Q: What does DFT-r2SCAN give for tetragonal GaPt$_4$Si$_3$Sr$_2$ in #115?
A: The σ$_{abs}$/V for a small spherical nanoparticle in water at λ = 400–700 nm is 29 μm²/μm³ and the σ$_{abs}$/V for a small spherical nanoparticle in water at λ = 700–1350 nm is 5.2 μm²/μm³.

Q: What does r²SCAN+rVV10 give for monoclinic Bi$_4$Pd$_2$Pt in #12?
A: The σ$_{abs}$/V for a small spherical nanoparticle in water at λ = 400–700 nm is 16 μm²/μm³ and the σ$_{abs}$/V for a small spherical nanoparticle in water at λ = 700–1350 nm is 3.2 μm²/μm³.

Task: estimate the DFT-r2SCAN result for orthorhombic Al$_2$HfNi in #63.
Answer: σ$_{abs}$/V for a small spherical nanoparticle in water at λ = 400–700 nm 14 μm²/μm³ and σ$_{abs}$/V for a small spherical nanoparticle in water at λ = 700–1350 nm 4.2 μm²/μm³

Q: What does DFT-r2SCAN give for cubic FeHfRuZr in #216?
A: The σ$_{abs}$/V for a small spherical nanoparticle in water at λ = 400–700 nm is 9.6 μm²/μm³ and the σ$_{abs}$/V for a small spherical nanoparticle in water at λ = 700–1350 nm is 5.1 μm²/μm³.

Task: estimate the DFT-r2SCAN result for orthorhombic Ge$_6$Ti$_2$W in #21.
Answer: σ$_{abs}$/V for a small spherical nanoparticle in water at λ = 400–700 nm 8.6 μm²/μm³ and σ$_{abs}$/V for a small spherical nanoparticle in water at λ = 700–1350 nm 3.7 μm²/μm³

Q: What does DFT-r2SCAN give for monoclinic In$_3$Mg$_4$Pd$_2$ in #12?
A: The σ$_{abs}$/V for a small spherical nanoparticle in water at λ = 400–700 nm is 15 μm²/μm³ and the σ$_{abs}$/V for a small spherical nanoparticle in water at λ = 700–1350 nm is 4.0 μm²/μm³.

Task: estimate the DFT-r2SCAN result for tetragonal IrNb$_2$Rh in #123.
Answer: σ$_{abs}$/V for a small spherical nanoparticle in water at λ = 400–700 nm 8.5 μm²/μm³ and σ$_{abs}$/V for a small spherical nanoparticle in water at λ = 700–1350 nm 5.8 μm²/μm³

Q: What does DFT-r2SCAN give for tetragonal CoPt$_6$Zn in #123?
A: The σ$_{abs}$/V for a small spherical nanoparticle in water at λ = 400–700 nm is 12 μm²/μm³ and the σ$_{abs}$/V for a small spherical nanoparticle in water at λ = 700–1350 nm is 2.9 μm²/μm³.

Task: estimate the DFT-r2SCAN result for tetragonal P$_2$Pd$_7$Sn in #139.
Answer: σ$_{abs}$/V for a small spherical nanoparticle in water at λ = 400–700 nm 21 μm²/μm³ and σ$_{abs}$/V for a small spherical nanoparticle in water at λ = 700–1350 nm 5.1 μm²/μm³

Task: estimate the DFT-r2SCAN result for monoclinic Mo$_2$S$_3$ in #11.
Answer: σ$_{abs}$/V for a small spherical nanoparticle in water at λ = 400–700 nm 9.7 μm²/μm³ and σ$_{abs}$/V for a small spherical nanoparticle in water at λ = 700–1350 nm 5.6 μm²/μm³

Task: estimate the DFT-r2SCAN result for orthorhombic GaPt$_2$Sc in #63.
Answer: σ$_{abs}$/V for a small spherical nanoparticle in water at λ = 400–700 nm 16 μm²/μm³ and σ$_{abs}$/V for a small spherical nanoparticle in water at λ = 700–1350 nm 5.5 μm²/μm³

Q: What does DFT-r2SCAN give for tetragonal CuRu$_4$Y$_5$ in #123?
A: The σ$_{abs}$/V for a small spherical nanoparticle in water at λ = 400–700 nm is 21 μm²/μm³ and the σ$_{abs}$/V for a small spherical nanoparticle in water at λ = 700–1350 nm is 7.1 μm²/μm³.

Task: estimate the DFT-r2SCAN result for tetragonal Au$_3$CuY$_2$ in #99.
Answer: σ$_{abs}$/V for a small spherical nanoparticle in water at λ = 400–700 nm 17 μm²/μm³ and σ$_{abs}$/V for a small spherical nanoparticle in water at λ = 700–1350 nm 6.1 μm²/μm³

Task: estimate the DFT-r2SCAN result for tetragonal Nb$_2$RhTa$_2$ in #139.
Answer: σ$_{abs}$/V for a small spherical nanoparticle in water at λ = 400–700 nm 14 μm²/μm³ and σ$_{abs}$/V for a small spherical nanoparticle in water at λ = 700–1350 nm 2.6 μm²/μm³

Task: estimate the DFT-r2SCAN result for tetragonal La$_3$Mo$_2$N$_6$ in #139.
Answer: σ$_{abs}$/V for a small spherical nanoparticle in water at λ = 400–700 nm 9.4 μm²/μm³ and σ$_{abs}$/V for a small spherical nanoparticle in water at λ = 700–1350 nm 17 μm²/μm³

Q: What does DFT-r2SCAN give for hexagonal Au$_2$CuIn$_3$La$_3$ in #189?
A: The σ$_{abs}$/V for a small spherical nanoparticle in water at λ = 400–700 nm is 19 μm²/μm³ and the σ$_{abs}$/V for a small spherical nanoparticle in water at λ = 700–1350 nm is 4.7 μm²/μm³.

Task: estimate the DFT-r2SCAN result for orthorhombic GaOSc$_3$ in #63.
Answer: σ$_{abs}$/V for a small spherical nanoparticle in water at λ = 400–700 nm 20 μm²/μm³ and σ$_{abs}$/V for a small spherical nanoparticle in water at λ = 700–1350 nm 7.8 μm²/μm³

Q: What does DFT-r2SCAN give for tetragonal Ag$_2$P$_2$Sr in #139?
A: The σ$_{abs}$/V for a small spherical nanoparticle in water at λ = 400–700 nm is 12 μm²/μm³ and the σ$_{abs}$/V for a small spherical nanoparticle in water at λ = 700–1350 nm is 3.9 μm²/μm³.

Task: estimate the DFT-r2SCAN result for hexagonal InPd$_2$Sb in #187.
Answer: σ$_{abs}$/V for a small spherical nanoparticle in water at λ = 400–700 nm 17 μm²/μm³ and σ$_{abs}$/V for a small spherical nanoparticle in water at λ = 700–1350 nm 5.7 μm²/μm³

Task: estimate the DFT-r2SCAN result for C15 LaOs$_2$.
Answer: σ$_{abs}$/V for a small spherical nanoparticle in water at λ = 400–700 nm 12 μm²/μm³ and σ$_{abs}$/V for a small spherical nanoparticle in water at λ = 700–1350 nm 2.2 μm²/μm³

Q: What does DFT-r2SCAN give for tetragonal Bi$_3$CuTi$_2$ in #115?
A: The σ$_{abs}$/V for a small spherical nanoparticle in water at λ = 400–700 nm is 9.3 μm²/μm³ and the σ$_{abs}$/V for a small spherical nanoparticle in water at λ = 700–1350 nm is 4.4 μm²/μm³.

Q: What does DFT-r2SCAN give for Ag3TeS3 in P21/m?
A: The σ$_{abs}$/V for a small spherical nanoparticle in water at λ = 400–700 nm is 13 μm²/μm³ and the σ$_{abs}$/V for a small spherical nanoparticle in water at λ = 700–1350 nm is 10 μm²/μm³.

Task: estimate the DFT-r2SCAN result for tetragonal CuGa$_4$Pd$_3$Y$_2$ in #115.
Answer: σ$_{abs}$/V for a small spherical nanoparticle in water at λ = 400–700 nm 31 μm²/μm³ and σ$_{abs}$/V for a small spherical nanoparticle in water at λ = 700–1350 nm 4.1 μm²/μm³

Task: estimate the DFT-r2SCAN result for cubic Al in #213.
Answer: σ$_{abs}$/V for a small spherical nanoparticle in water at λ = 400–700 nm 1.9 μm²/μm³ and σ$_{abs}$/V for a small spherical nanoparticle in water at λ = 700–1350 nm 0.49 μm²/μm³